Simulation summary

When FeVSe4 (space group Cm) is calculated with r²SCAN+rVV10, the closest V–Se contact distance is 2.36 Å and the closest Fe–Se contact distance is 2.40 Å.
When a vanadium-for-Zr substitution in NaRhZrO4 (space group Imma) is calculated with r²SCAN with HSE06 band edges, the unpaired electron number in the q = +1 state is 0.00, the unpaired electron number in the q = 0 state is 1 and the unpaired electron number in the q = -1 state is 2.
We ran r²SCAN with HSE06's shift on amorphous Zr66Y23Nb11 oxide (remark: a learned potential made the glass) and found that its calculated band gap energy by the Tauc method is 4.617 eV and its n (λ = 633 nm) is 2.163.
We ran r²SCAN+U on Cu11V6O26 (space group P-1) and found that its ω_max(Γ) without LO-TO splitting is 959 cm-1, its strongest IR peak intensity normalized to the sum of all IR intensities is 12 %, its IR intensity of the strongest mode is 4266 km/mol per formula unit and its volume-normalised total infrared band strength is 71.61 km/mol per Å³.
When the point defect Ni_{Ti} in titanium dioxide-B (4i position, fractional coordinates 0.1, 0, 0.21) is calculated with r²SCAN with HSE06 band edges, the zero-phonon line for electron capture in charge state -1 is 2.29 eV, the lattice relaxation energy for electron capture by the -1 charge state is 0.87 eV, the average phonon energy for electron capture in charge state -1 is 80 meV, the lower bound on the electron–phonon coupling strength (Huang–Rhys S) for electron capture at defect charge -1 is 10.8, the classical NMP barrier (e⁻ capture, initial charge state -1) is 0.58 eV and the PL band maximum ħω_max for radiative capture of a CBM electron in charge state -1 is 1.42 eV.
When Sc2In3YN6 (space group C2/m) is calculated with PET-OMAD-S (machine-learned potential), the lowest Γ-point phonon frequency excluding acoustic modes (imaginary reported as negative) is 104.9 cm-1, the Tr(κ_L)/3 at room temperature is 7.033 W m⁻¹ K⁻¹ and the mean κ_lat of the monoisotopic crystal at room temperature is 7.036 W m⁻¹ K⁻¹.
When ErIr3B2 (space group P6/mmm) is calculated with r2SCAN meta-GGA, the λ_e-ph is 1.08, the relative contribution of the three lowest phonon branches to λ is 62 %, the critical temperature for superconductivity with the 4f electrons treated as nonmagnetic is 6.7 K, the anisotropic superconducting T_c neglecting 4f magnetic moments is 8.0 K, the T_c (McMillan, no 4f moments) is 7.3 K and the critical temperature T_c from the Allen–Dynes formula with the 4f electrons treated as nonmagnetic is 7.8 K.
We ran r²SCAN+U on Ba2CuAlF9 (space group P21) and found that its energy above the convex hull is 16 meV per atom and its mass per unit volume is 4.90 g cm⁻³.